| Formula | Symmetry | Functional | Remark | Result |
|---|---|---|---|---|
| RbTaH2Cl8 | P-1 | r2SCAN+rVV10 | - | unit-cell volume 310.3 Å³; number of atoms in the cell 12; volume per atom 25.86 Å³ |
| lead metasilicate (PbSiO3) | P2/c | B3LYP | - | cell volume V (60 atoms) 954.0 Å³ |
| β-CoGa | - | DFT (r2SCAN) | - | unit cell volume (Z = 1) 23.00 Å³; volume per atom 11.50 Å³ |
| Ca2AlNbO6 (calcium aluminum niobium oxide) | Fm-3m | DFT (r2SCAN) | - | unit cell volume (Z = 4) 451.0 Å³ |
| AuIn2Sb2 (gold indium antimonide) | Aea2 | DFT (r2SCAN) | - | volume of the unit cell 508.9 Å³; number of formula units Z 4 |
| SrHOI | P6_3mc | PET-OMat-S (machine-learned potential) | - | volume of the unit cell (Z = 2) 186.5 Å³; volume per atom 23.31 Å³ |
| trirutile Cr2WO6 | - | DFT (r2SCAN) | - | cell volume V (Z = 2) 186.1 Å³ |
| CeAgP4O12 | P21/c | r2SCAN+U | - | unit-cell volume 968.4 Å³; number of formula units Z 4; volume per atom 13.45 Å³ |
| YMgReN4 (yttrium magnesium rhenium nitride) | P4_122 | HSEsol | - | cell volume V (28 atoms) 346.9 Å³ |
| intermetallic Hf2Zr2PtAu3 | I4mm | DFT-PBEsol | - | conventional cell volume (Z = 2) 301.4 Å³; volume per atom 18.84 Å³ |
| CsCdSb (cesium cadmium antimonide) | P4/nmm | r2SCAN+rVV10 | - | unit cell volume (Z = 2) 215.1 Å³ |
| MoPd2Ge3 | Pmc21 | DFT (r2SCAN) | - | unit cell volume 189.5 Å³; number of formula units Z 2 |
| Y2MnZnC (yttrium manganese zinc carbide) | P4/mmm | hybrid DFT (HSE06) | doubtful: it relaxed to a cell whose proportions differ from the given one's by over 8% | conventional cell volume 99.25 Å³; number of atoms in the cell 5; volume per atom 19.85 Å³ |
| HfRhPtPd | Pmmm | DFT-PBEsol | - | unit cell volume 61.24 Å³; number of formula units Z 1 |
| stannous oxide (SnO) | P2_13 | DFT-PBE | - | unit cell volume (8 atoms) 152.2 Å³; volume per atom 19.02 Å³ |
| PbTi(BO3)2 | R-3 | r2SCAN+rVV10 | - | unit cell volume (hexagonal axes) 338.1 Å³; number of formula units Z 3; volume per atom 11.27 Å³ |
| MoIn26P27 (molybdenum indium phosphide) | F-43m | r2SCAN+rVV10 | - | volume of the unit cell 5478 Å³; number of atoms in the cell 216 |
| InNbO3 | R3m | MACE-MPA-0 (machine-learned potential) | - | conventional cell volume (hexagonal axes) 215.4 Å³; number of atoms in the cell 15 |
| RbLaCl4 (rubidium lanthanum chloride) | R-3m | PET-OMAD-S (machine-learned potential) | - | unit cell volume (hexagonal axes) 558.5 Å³; number of atoms in the cell 18; volume per atom 31.03 Å³ |
| Rb2Ni3Se4 (rubidium nickel selenide) | Fmmm | r2SCAN+rVV10 | - | volume of the conventional unit cell 863.6 Å³; number of formula units Z 4 |
| YCuS2 (yttrium copper sulfide) | P-42_1m | WC | - | unit cell volume 158.6 Å³; number of atoms in the cell 8 |
| Mg3ZnTeSe3 | P3m1 | r2SCAN+rVV10 | - | unit cell volume 213.4 Å³; number of atoms in the cell 8 |
| Cd3HgSe2S2 | Amm2 | hybrid DFT (HSE06) | - | cell volume 438.1 Å³; number of formula units Z 2 |
| AgBiRuO4 | Pnma | r2SCAN+rVV10 | - | unit-cell volume 363.4 Å³; number of atoms in the cell 28 |
| CoAgSb6 (cobalt silver antimonide) | R-3 | BEEF-vdW | - | cell volume V (hexagonal axes, 24 atoms) 618.6 Å³ |
| intermetallic YNbCoAu | Amm2 | MACE-MPA-0 (machine-learned potential) | - | cell volume 152.8 Å³; number of atoms in the cell 8; volume per atom 19.09 Å³ |
| BaAg2TiO4 (barium silver titanium oxide) | I222 | DFT (r2SCAN) | - | cell volume 251.7 Å³; number of atoms in the cell 16 |
| LaEr3S6 (lanthanum erbium sulfide) | P2_1/m | DFT (r2SCAN) | - | unit-cell volume 469.6 Å³; number of formula units Z 2; volume per atom 23.48 Å³ |
| Si2GeO6 | C222 | PBE+D3(BJ) | - | cell volume V 263.8 Å³; number of atoms in the cell 18 |
| CsRbO2Cl | Cm | BEEF-vdW | - | unit cell volume 318.1 Å³; number of formula units Z 2 |
| intermetallic TaNbPt2 | C2/m | HSE12s | - | unit cell volume 256.2 Å³; number of formula units Z 4 |
| intermetallic La2Ni3Ru | R-3m | DFT (r2SCAN) | - | volume of the conventional unit cell (hexagonal axes) 301.7 Å³; number of formula units Z 3 |